| Formula | Space group | Case | Method | Remark | Result | experiment |
|---|---|---|---|---|---|---|
| calcite-type SrCO3 | R-3c | - | DFT-r2SCAN | - | E_f -2.41 eV/atom | SrCO3 (Pnma): formation enthalpy = -1220.1 kJ/mol (298 K) |
| BaNa2Si2O6 | P2_1 | - | DFT-r2SCAN | - | second-order elastic constant C46 -5.6 GPa | - |
| Hf2Te | I4/mmm | - | TM | - | E_f -0.42 eV/atom | - |
| HfSH2 | R3m | - | PET-OMAD-S (machine-learned potential) | without LO-TO splitting | highest optical phonon frequency at Γ 1429 cm^-1 | - |
| PaNd2K2Se6 | C2/m | - | r2SCAN+rVV10 shifted to the HSE06 gap | - | static refractive index n(0) 2.21; ion-clamped dielectric constant 4.87; refractive index at a wavelength of 589 nm 2.46; Δn (long-wavelength limit) 0.195; optical birefringence at 589 nm 0.421; E_onset (direct absorption, α = 1/μm) 2.07 eV | - |
| Ca2NiTa2O8 | C2/c | - | r2SCAN+U | - | magnitude of the spin contribution to the nickel magnetic moment in the presence of SOC 1.73 Bohr magnetons; total spin moment M_spin with spin–orbit coupling (SOC) 2.00 μB per formula unit | - |
| Y8As3Te4Se | R-3m | - | r2SCAN+rVV10 | - | real part of the dielectric constant at a wavelength of 633 nm 2.9; imaginary part of the dielectric function at 633 nm 4.1 | - |
| RhTi2N | R-3m | - | DFT-r2SCAN | - | real part of the dielectric constant at a wavelength of 633 nm -2.1; imaginary part of the dielectric function at 633 nm 21 | - |
| Ba3Rh4Zn4 | I-43m | - | DFT-r2SCAN | - | plasmonic quality factor −ε_1/ε_2 at 633 nm 0.20; fraction of incident sunlight absorbed by an opaque specimen 41 %; visible transmittance T_vis at a film thickness of 10 nm 25 %; average imaginary part of the interband relative permittivity (800–2500 nm) 37 | - |
| 1T''-VTe2 | C2/m | +3.6% shear strain between [100] and [010] | PBEsol+DMFT | - | maximum long-time d-shell magnetic moment in the paramagnetic phase 0.912 Bohr magnetons; largest instantaneous d-electron local moment 2.115 Bohr magnetons; quasi-particle mass in units of the bare band mass 1.652 | - |
| KB3O5 | P2_1/c | - | optB86b-vdW | - | E_f -2.53 eV/atom | K2B6O10 (phase not stated): formation enthalpy = -1107.4 kcal/mol (polycrystal, 298 K, solution calorimetry) |
| Nb2O3F3 | R-3m | - | DFT-r2SCAN | - | B_0 156 GPa | - |
| Y5CuS4 | C2/m | - | DFT-r2SCAN | - | real part of the dielectric constant at a wavelength of 633 nm -4.9; imaginary part of the dielectric function at 633 nm 8.7 | - |
| TaZr4Sc3N8 | R-3m | - | DFT-r2SCAN | - | ε″ (interband, 0.5 eV) 119; ε″ (interband, 0.75 eV) 33; ε″ (interband, 1 eV) 12; ε″ (interband, 1.25 eV) 5.3; ε″ (interband, 1.5 eV) 2.7; ε″ (interband, 2 eV) 1.0 | - |
| La6SiSb2S3 | C2/m | - | r2SCAN+rVV10 | - | optical reflectivity R at 450 nm 33 %; optical reflectivity R at 550 nm 30 %; optical reflectivity R at 633 nm 29 %; optical reflectivity R at 650 nm 28 % | - |
| Na2RbPSe4 | P-42_1c | - | r2SCAN+rVV10 | - | calculated band gap E_g 1.78 eV | - |
| IrCo2MgC | P4/mmm | - | DFT-r2SCAN | - | magnitude of the spin contribution to the cobalt magnetic moment in the presence of SOC 1.39 Bohr magnetons | - |
| Ir(001) on CdF2(110) (fluorite structure) | - | - | r2SCAN+rVV10 | this method failed a lab check: a work of adhesion's change between two substrates | ideal work of separation 1.29 J m⁻²; work of adhesion (capped at twice the metal surface energy) 1.29 J m⁻²; wetting angle 130 ° | - |
| Sn2ZrBa3O9 | P-3m1 | - | DFT-r2SCAN | - | Ba 5p orbital occupancy per atom 5.9; Ba 5p-band center vs. VBM (occupied states) -10.37 eV; Zr 4d orbital occupancy per atom 1.9; Zr 4d-band center vs. VBM (occupied states) -2.75 eV; Sn 5s orbital occupancy per atom 0.6; Sn 5s-band center vs. VBM (occupied states) -6.35 eV | - |
| Hf34.1Mg2.6O48.8N14.6 glass | - | - | DFT-r2SCAN | a learned potential made the glass | static relative permittivity ε_r 21.760 | - |
| La3O3Cl | R-3 | - | DFT-r2SCAN | - | ΔE_hull 37 meV/atom; cohesive energy 6.31 eV/atom; density 5.46 g cm⁻³ | - |
| Fr2KSbI6 | Fm-3m | - | r2SCAN+rVV10 | - | conduction-band effective mass 0.44 mₑ | - |
| GaCuSr | P4/nmm | - | DFT-PBEsol | - | minimum optical phonon frequency ω_min at the Γ point (imaginary modes negative) 36.56 cm^-1 | - |
| ordered Al0.5In0.5GaS2Se | P1 | +1.6% uniaxial strain along [010] | DFT-HSE06 | - | calculated band gap E_g 1.65 eV | - |
| ZnCoSc4 | C2/c | - | DFT-r2SCAN | - | calculated band gap E_g 0.00 eV | - |
| ZrPm3Rb3S8 | R-3m | - | DFT-HSE06 | 4f levels left out | calculated smallest valence-to-conduction band separation at the same k-point 2.72 eV | - |
| Rh5Hf4Sc | P4/mmm | (110) surface, 4.6 Å film | DFT-HSE06 | - | mean density of states in a window of roughly ±0.2 eV centred on E_F 0.530 states/eV per atom | - |
| GaIrTi | P-62m | - | DFT-r2SCAN | - | DOS at the Fermi level (SOC included) 0.14 per eV per atom | - |
| NdB6 | Pm-3m | - | DFT-r2SCAN | - | lightness (L*) 41; CIELAB a* 13; b* coordinate in CIELAB colour space -27; C*_ab 30 | - |
| Al3Au4Mg2 | Cmce | - | DFT-r2SCAN | - | free-carrier plasma frequency 5.32 eV; Fermi velocity v_F (rms) 8.28 ×10⁵ m/s; ρ_0λ product 15.3 ×10⁻¹⁶ Ω m²; min. plasma freq. 4.73 eV; highest plasma frequency ω_p in any direction 6.04 eV; ρλ product along the best axis 12.5 ×10⁻¹⁶ Ω m² | - |
| AuNiF | Cmc2_1 | (041) surface, top layer half a layer of Ni, then F and, on the other side, top layer half a layer of Ni, then AuF | DFT-r2SCAN | - | average surface energy of the two slab faces 0.77 J m⁻²; mean surface stress (f_xx + f_yy)/2 (tension positive) 0.4 N/m | - |
| ordered Ga0.2Al0.8N | R3m | at 8 GPa | mTASK | - | calculated lowest direct bandgap 4.775 eV | - |